Calculated properties

Crystal  Symmetry  System  Method  Remark  Result
YFePdSi₂  I4̄m2  neutral Fe self-interstitial (Feᵢ), 25-atom supercell  r2SCAN  -  density of states N(E) averaged over approximately E_F ± 0.4 eV 0.527 states/eV per atom
AgNCO  P2₁/m  +2% equibiaxial strain in (001)  rVV10  -  lowest optical phonon frequency at Γ (imaginary shown as negative) 39.30 cm^-1
Hf₂Pd₄ZnAl  P3̄m1  -  r2SCAN  -  mean Bader charge on hafnium atoms 1.82 e; mean Bader charge on palladium atoms -1.39 e; mean Bader charge on zinc atoms 0.25 e; mean Bader charge on aluminum atoms 1.67 e
dicalcium aluminate (Ca₂Al₂O₅)  Fmmm  -  r2SCAN  -  valence-band separation E_v1 − E_v2 0.58 eV
Zn₂MoO₄(SeO₃)  P2₁  single point on the r2SCAN geometry  HISS  -  computed bandgap energy 5.97 eV
chalcopyrite silver indium telluride  -  Sc at the Ag position (ScAg), sublattice concentration 1/8  vdW-DF2  -  energy of substitution -1.20 eV
Co3NiAs8  Cm  interstitial H  r2SCAN  in a cell of 12 atoms  H binding energy (one added atom) -0.69 eV; volume change on inserting one H atom 5.5 Å3
BaGaNbO₅  C2/c  -  r2SCAN  -  conduction-band effective mass 1.30 m_e
hedenbergite (CaFeSi₂O₆)  -  spin-restricted  PBEsol  -  total energy with respect to the ferromagnetically initialised solution 1003 meV per Fe atom
CsPrS2  R-3m  N on S's site  HSE06  4f levels left out  (+2/+1) defect level above the top of the valence band 1.07 eV; (+2/+1) defect level below the bottom of the conduction band 1.93 eV; (+1/−1) defect level above the top of the valence band 1.24 eV; (+1/−1) defect level below the bottom of the conduction band 1.76 eV
kesterite-type CZTSe  -  mobile electrons  r²SCAN + spin-orbit coupling  The undoped crystal's own electrons and holes change the coefficient by 10 μV/K or more up to 10¹⁸ per cm³ at 300 K, up to 10¹⁹ at 600 K and up to 10¹⁹ at 900 K, and the second set's often at heavier doping and lower temperature too. Those values hang on the gap, and on giving electrons and holes the same relaxation time. r2SCAN usually makes a gap too narrow. HSE06 gives these bands a gap of 0.75 eV  900 K Seebeck coefficient when doped to 1e+18 carriers per cubic centimeter -79 μV K⁻¹; 900 K Seebeck coefficient when doped to 1e+19 carriers per cubic centimeter -114 μV K⁻¹; 900 K Seebeck coefficient when doped to 1e+20 carriers per cubic centimeter -148 μV K⁻¹
Th₂Al₂Se  R3̄m  -  r²SCAN+rVV10  -  Fermi-level DOS projected onto Th 6d orbitals (per eV per Th atom) 0.53; Fermi-level DOS projected onto Th 5f orbitals (per eV per Th atom) 0.26; Fermi-level DOS projected onto Al 3p orbitals (per eV per Al atom) 0.12; Fermi-level DOS projected onto Se 4p orbitals (per eV per Se atom) 0.055
La3Cu3Sb4  I-43d  at 300 K  r2SCAN  -  upper cut-off frequency enclosing 50% of the integrated spectral thermal conductivity κ(ω) 49 cm^-1; upper cut-off frequency enclosing 90% of the integrated spectral thermal conductivity κ(ω) 121 cm^-1
Al₄GeO₈  C2/m  -  r2SCAN  -  average self-force constant of Al 390 N/m; average self-force constant of Ge 456 N/m; average self-force constant of O 307 N/m
Cu₃GaCr₈Se₁₆  R3m  -  r2SCAN  -  C11 124 GPa; C12 58.9 GPa; C13 56.3 GPa; C33 124 GPa; C44 29.8 GPa; C14 -2.1 GPa
DyCoGe  Pnma  -  r2SCAN  -  DOS at the Fermi level 0.45 per eV per atom
cubic GeTe (111) grown on InSe (0001) [P6₃/mmc]  -  -  r²SCAN+rVV10  -  W_sep 0.340 J m⁻²; shortest distance across the interface 3.32 Å; interface dipole -0.0664 eV
BeSnAsP  I2₁2₁2₁  interstitial H atom (Hᵢ), growth conditions giving the lowest defect formation energy  r²SCAN with HSE06 band edges  -  E_form at the VBM (q = +1) 1.10 eV; E_form at the VBM (q = 0) 2.27 eV; E_form at the VBM (q = -1) 2.92 eV
Sr₄MgGa₂  R3̄m  -  r2SCAN  -  maximum ρλ over the transport axes 42.9 ×10⁻¹⁶ Ω m²; transport spin polarization P_t -12 %
Cs₂KGeBr₅  Cmc2₁  -  r²SCAN+rVV10  -  distance to the convex hull 41 meV per atom; atomization energy per atom 3.09 eV atom⁻¹; crystallographic density D_x 3.90 g cm⁻³
BaAg₂P₂  I4/mmm  -  r2SCAN  -  ΔE_f -0.54 eV atom⁻¹
MgAgAl₃  P1̄  -  r2SCAN  -  width of the hyperbolic frequency range 0.00 eV; avg. Im ε_inter for λ from 800 to 2500 nm 78
V₃Si/InAlAs₂ (001) contact  -  -  r²SCAN with HSE06 band edges  this method failed a lab check: a barrier's change between two contacts on one III–V crystal; this method failed a lab check: a barrier's change between two nitrides or other such compounds on Si or Ge  n-type Schottky barrier height 0.68 eV; p-type Schottky barrier height 0.68 eV
Sr₅Al₉  R3̄m  -  r2SCAN  -  slope of ω(P) for the highest-energy phonon 9.6 cm-1/GPa; −d ln ω_max/d ln V 1.34; minimum of −∂ln ω_i/∂ln V over modes with ω_i ≥ 50 cm-1 0.8; K 46 GPa